Mg2P2Se6 [R-3, #148], F substituting for Se (FSe) / HSE06 / (1+/0) thermodynamic transition level above the valence band edge 0.83 eV / (1+/0) thermodynamic transition level below the conduction band edge 2.17 eV / (0/1-) thermodynamic transition level above the valence band edge 0.83 eV / (0/1-) thermodynamic transition level below the conduction band edge 2.17 eV
Ba4N4Ti [P-1, #2], S substituting for N (SN), site 2i at 0.08 0.64 0.14 / HSE06 / (1+/0) thermodynamic transition level above the valence band edge 1.26 eV / (1+/0) thermodynamic transition level below the conduction band edge 0.41 eV
BiFS2Sr [P4/nmm, #129], Bi-on-Sr antisite defect (BiSr) / r2SCAN+rVV10 with HSE06 band edges (remark: further charges may be stable; By its imaginary polar vibration the perfect crystal would distort at 0 K, and these numbers are for the undistorted form) / (1+/0) thermodynamic transition level above the valence band edge 1.22 eV / (1+/0) thermodynamic transition level below the conduction band edge 0.00 eV
Al4O8Ti [C2/m, #12], Al-on-Ti antisite defect (AlTi) / r2SCAN with HSE06 band edges (remark: further charges may be stable) / (0/1-) thermodynamic transition level above the valence band edge 1.76 eV / (0/1-) thermodynamic transition level below the conduction band edge 2.41 eV
Br4Li2Mg [Cmmm, #65], Li-on-Mg antisite defect (LiMg) / r2SCAN with HSE06 band edges (remark: further charges may be stable) / (0/1-) thermodynamic transition level above the valence band edge 1.50 eV / (0/1-) thermodynamic transition level below the conduction band edge 4.31 eV
Cu2CdSnSe3S [Cm], Al on Sn's site / HSE06 / (0/1-) thermodynamic transition level above the valence band edge 0.04 eV / (0/1-) thermodynamic transition level below the conduction band edge 0.70 eV
Ba3N2Sb2Sr3 [P63/mmc, #194], Pr substituting for Sr (PrSr) / HSE06 (remark: 4f levels left out) / (1+/0) thermodynamic transition level above the valence band edge 1.30 eV / (1+/0) thermodynamic transition level below the conduction band edge 0.05 eV
As2Mg2Sr [P-3m1, #164], Sr self-interstitial (Sr(i)) / HSE06 (remark: further charges may be stable) / (2+/1+) thermodynamic transition level above the valence band edge 1.83 eV / (2+/1+) thermodynamic transition level below the conduction band edge 0.12 eV / (1+/0) thermodynamic transition level above the valence band edge 1.92 eV / (1+/0) thermodynamic transition level below the conduction band edge 0.03 eV
sapphire (Al2O3), F substituting for O (FO) / r2SCAN with HSE06 band edges (remark: further charges may be stable) / (1+/1-) thermodynamic transition level above the valence band edge 7.68 eV / (1+/1-) thermodynamic transition level below the conduction band edge 0.41 eV
Bi2MgO4 [C2/m, #12], Li substituting for Mg (LiMg) / HSE06 (remark: further charges may be stable) / (1+/1-) thermodynamic transition level above the valence band edge 0.43 eV / (1+/1-) thermodynamic transition level below the conduction band edge 2.80 eV
Al2InP3 [Cc, #9], Al vacancy defect (VAl), site 4a at 0.0 0.25 0.5 / r2SCAN with HSE06 band edges / (2-/3-) thermodynamic transition level above the valence band edge 1.62 eV / (2-/3-) thermodynamic transition level below the conduction band edge 0.70 eV
orthorhombic As2O5, F substituting for O (FO), site 4a at 0.1 0.32 0.54 / DD-RSH-CAM (remark: further charges may be stable) / (1+/1-) thermodynamic transition level above the valence band edge 5.21 eV / (1+/1-) thermodynamic transition level below the conduction band edge 0.70 eV